compound, space group, functional, remark, result
rhombohedral CdBe3SSe3, "R3m, rhombohedral", LDA, -, "cell volume (hexagonal axes, 24 atoms) 439.4 Å³"
PbSb3, R-3m, PET-MAD-S 1.6 (machine-learned potential), -, unit cell volume (hexagonal axes) 786.7 Å³; number of atoms in the cell 24; volume per atom 32.78 Å³
monoclinic Ti2NbV2Fe, "C2/m, monoclinic", MS1, -, volume of the conventional unit cell (Z = 2) 180.0 Å³
tetragonal HfTiMoPd, "P4mm, tetragonal", mBEEF, -, volume of the unit cell (Z = 1) 66.02 Å³; volume per atom 16.50 Å³
tetragonal BaLa2Cu, "P4mm, tetragonal", r²SCAN, -, cell volume 138.4 Å³; number of formula units Z 1
tetragonal La2In2O4I3Br, "I4mm, tetragonal", r²SCAN+D3(BJ), -, conventional cell volume 570.7 Å³; number of formula units Z 2
monoclinic Be2(PO4)F, "P2_1, monoclinic", r²SCAN, -, unit cell volume (16 atoms) 162.7 Å³
orthorhombic Nb3Ru, "Immm, orthorhombic", HSEsol+SOC, -, unit cell volume 129.9 Å³; number of atoms in the cell 8
triclinic MgBi4O8, "P-1, triclinic", HSE06, -, volume of the conventional unit cell (13 atoms) 198.4 Å³
PtCu2Au3, C2/m, r²SCAN, -, unit cell volume (Z = 4) 366.0 Å³
monoclinic TiV2S7, "P2_1/m, monoclinic", r²SCAN+rVV10, -, unit cell volume 1104 Å³; number of atoms in the cell 60; volume per atom 18.40 Å³
Cs2NaNF6, Fm-3m, PBEsol, -, unit cell volume 618.3 Å³; number of atoms in the cell 40
Zr2SeTe3, P3m1, PBE+D3(BJ), -, unit cell volume 168.7 Å³; number of atoms in the cell 6; volume per atom 28.11 Å³
trigonal MgCd2Zn3Te6, "P3m1, trigonal", PBEsol, -, volume of the conventional unit cell 370.6 Å³; number of atoms in the cell 12
tetragonal W3B2, "P4/mbm, tetragonal", LDA, -, unit-cell volume (10 atoms) 112.5 Å³
tetragonal La2Ag, "I4/mmm, tetragonal", r²SCAN, -, cell volume (6 atoms) 189.3 Å³
Sc2Hf5O13, C2/m, PBE, -, unit cell volume (40 atoms) 565.6 Å³; volume per atom 14.14 Å³
tetragonal PbTe3, "P4/mmm, tetragonal", r²SCAN, -, conventional cell volume 134.8 Å³; number of atoms in the cell 4
ZnSb2O6, P42/mnm, HSE06, -, unit cell volume 203.2 Å³; number of formula units Z 2
orthorhombic SnCdZn2O4, "Amm2, orthorhombic", PET-OMat-S (machine-learned potential), -, conventional cell volume 254.9 Å³; number of formula units Z 2
pseudobrookite Fe2TiO5, -, PBE, not the ground state, cell volume V (Z = 4) 378.6 Å³; volume per atom 11.83 Å³
trigonal Mg2PbZnS4, "P3m1, trigonal", HSE06, -, conventional cell volume 196.3 Å³; number of formula units Z 1
monoclinic Ta2Au, "C2/m, monoclinic", HSE06, -, unit cell volume 213.6 Å³; number of formula units Z 4
anatase-type SnO2, -, CHGNet 0.3.0 (machine-learned potential), -, unit cell volume 171.8 Å³; number of atoms in the cell 12; volume per atom 14.31 Å³
tetragonal LaRu2P2, "I4/mmm, tetragonal", PW91, -, cell volume 178.9 Å³; number of formula units Z 2; volume per atom 17.89 Å³
monoclinic Sr2ZrNbO6, "P2_1/c, monoclinic", PBEsol, -, unit-cell volume (Z = 2) 265.6 Å³
orthorhombic TaMoAuAl5, "Pmm2, orthorhombic", AM05, -, volume of the conventional unit cell 122.9 Å³; number of formula units Z 1
trigonal Sc2InAlN4, "P3m1, trigonal", r²SCAN, -, volume of the conventional unit cell 109.6 Å³; number of atoms in the cell 8
Rb2KCu3Sb2, R-3m, vdW-DF3-opt2, -, "volume of the unit cell (hexagonal axes, 24 atoms) 701.0 Å³"
trigonal NaSrCu2Sb2, "P-3m1, trigonal", r²SCAN+rVV10, -, cell volume 148.4 Å³; number of formula units Z 1
rhombohedral V3MoO6, "R3, rhombohedral", r²SCAN, -, "volume of the unit cell (hexagonal axes, 30 atoms) 308.4 Å³; volume per atom 10.28 Å³"
MnP-type NiGe, -, r²SCAN, -, conventional cell volume (Z = 4) 106.3 Å³